{"formula": "AsOYZn(112̄0) surface", "sg": "R3̄m", "case": "film 3.9 angstroms in thickness", "xc": "SOGGA", "surface electron affinity [eV]": 3.17}
{"formula": "SrIn2Se4", "sg": "Fddd", "case": "(010) surface, ending in half a plane of Sr over Se, from the bulk band edges", "xc": "HSE06", "surface electron affinity [eV]": 2.41}
{"formula": "GeS₂Se₂Sn", "sg": "Cm", "case": "nanosheet, 2 layers thick", "xc": "rev-vdW-DF2", "remark": "doubtful", "surface electron affinity [eV]": 5.62}
{"formula": "B₂₄CMg₂(001) surface", "sg": "P4̄n2", "case": "terminated by half a plane of B, with Mg beneath, from the bulk band edges", "xc": "r2SCAN", "surface electron affinity [eV]": 2.35}
{"formula": "ZnNi₉O₁₀ (zinc nickel oxide)", "sg": "P1̄", "case": "(110) slab, ZnNi₄O₅-terminated, with Ni₅O₅ beneath, from the bulk band edges", "xc": "HSE06", "surface electron affinity [eV]": 1.50}
{"formula": "Ag₂O₆TeZn₂(010) surface", "sg": "C2/m", "case": "film 4.6 angstroms in thickness", "xc": "mBEEF", "surface electron affinity [eV]": 4.08}
{"formula": "HgCd2Te3", "sg": "Cc", "case": "(101) surface, ending in HgCd2Te3 over HgCd2Te3, from the bulk band edges", "xc": "r2SCAN+rVV10", "surface electron affinity [eV]": 4.75}
{"formula": "Ge₃Si₁₃(121̄) surface", "sg": "P1", "case": "Ge₂Si₆-terminated, with GeSi₇ beneath, from the bulk band edges", "xc": "r2SCAN", "surface electron affinity [eV]": 4.31}